LiMn2I6 (space group P-31m) by r2SCAN+U+rVV10 => energy above the hull (EAH) 42 meV/atom, DOS(E_F) 0.66 per eV per atom, band value of the electronic specific heat coefficient 13.95 mJ/(mol K²), density 4.93 g/cm3, heat of formation with spin-orbit effects included -0.820 eV atom⁻¹
tetragonal MgRh4Zn2In (space group P4/mmm) by r2SCAN => energy above the hull (EAH) 35 meV/atom, crystal binding energy relative to isolated atoms 4.09 eV atom⁻¹, DOS(E_F) 0.39 per eV per atom, band value of the electronic specific heat coefficient 7.28 mJ/(mol K²), density 9.80 g/cm3
Ir2ZrSi (space group Cmcm) by r2SCAN => energy above the hull (EAH) 35 meV/atom, crystal binding energy relative to isolated atoms 7.16 eV atom⁻¹, DOS(E_F) 0.56 per eV per atom, band value of the electronic specific heat coefficient 5.24 mJ/(mol K²), density 13.48 g/cm3, heat of formation with spin-orbit effects included -0.998 eV atom⁻¹
tetragonal Y4Ru3Cu (space group P4/mmm) by r2SCAN => energy above the hull (EAH) 0.0 meV/atom, crystal binding energy relative to isolated atoms 5.24 eV atom⁻¹, DOS(E_F) 0.42 per eV per atom, band value of the electronic specific heat coefficient 7.92 mJ/(mol K²), density 7.58 g/cm3
tetragonal Ca2AuSn (space group P4/mmm) by r2SCAN => energy above the hull (EAH) 55 meV/atom, crystal binding energy relative to isolated atoms 3.46 eV atom⁻¹, DOS(E_F) 0.37 per eV per atom, band value of the electronic specific heat coefficient 3.52 mJ/(mol K²), density 6.34 g/cm3, heat of formation with spin-orbit effects included -0.745 eV atom⁻¹
B2 LaHg by r2SCAN => energy above the hull (EAH) 0.0 meV/atom, crystal binding energy relative to isolated atoms 2.78 eV atom⁻¹, DOS(E_F) 1.06 per eV per atom, band value of the electronic specific heat coefficient 4.98 mJ/(mol K²), density 9.53 g/cm3, heat of formation with spin-orbit effects included -0.642 eV atom⁻¹
cubic AgNiTe (space group F-43m) by r2SCAN => energy above the hull (EAH) 111 meV/atom, crystal binding energy relative to isolated atoms 3.28 eV atom⁻¹, DOS(E_F) 0.58 per eV per atom, band value of the electronic specific heat coefficient 4.14 mJ/(mol K²), density 8.60 g/cm3, heat of formation with spin-orbit effects included -0.012 eV atom⁻¹
monoclinic CuHgInTe3 (space group Cm) by r2SCAN+rVV10 => energy above the hull (EAH) 4 meV/atom, crystal binding energy relative to isolated atoms 2.78 eV atom⁻¹, DOS(E_F) 0.002 per eV per atom, band value of the electronic specific heat coefficient 0.024 mJ/(mol K²), density 6.72 g/cm3, heat of formation with spin-orbit effects included -0.273 eV atom⁻¹
orthorhombic Hf5Ru6Sb (space group Immm) by r2SCAN => energy above the hull (EAH) 25 meV/atom, crystal binding energy relative to isolated atoms 6.76 eV atom⁻¹, DOS(E_F) 0.42 per eV per atom, band value of the electronic specific heat coefficient 11.9 mJ/(mol K²), density 13.4 g/cm3, heat of formation with spin-orbit effects included -0.753 eV atom⁻¹
monoclinic Ag8Au4Ge (space group Pm) by r2SCAN => energy above the hull (EAH) 73 meV/atom, crystal binding energy relative to isolated atoms 3.11 eV atom⁻¹, DOS(E_F) 0.26 per eV per atom, band value of the electronic specific heat coefficient 8.1 mJ/(mol K²), density 12.47 g/cm3, heat of formation with spin-orbit effects included 0.014 eV atom⁻¹
cubic MgRu4Sb12 (space group Im-3) by r2SCAN => energy above the hull (EAH) 101 meV/atom, crystal binding energy relative to isolated atoms 3.53 eV atom⁻¹, DOS(E_F) 0.84 per eV per atom, band value of the electronic specific heat coefficient 33.5 mJ/(mol K²), density 7.72 g/cm3, heat of formation with spin-orbit effects included -0.151 eV atom⁻¹
hexagonal BaNi3Ge2 (space group P63/mmc) by r2SCAN => energy above the hull (EAH) 22 meV/atom, crystal binding energy relative to isolated atoms 4.37 eV atom⁻¹, DOS(E_F) 0.54 per eV per atom, band value of the electronic specific heat coefficient 7.62 mJ/(mol K²), density 7.16 g/cm3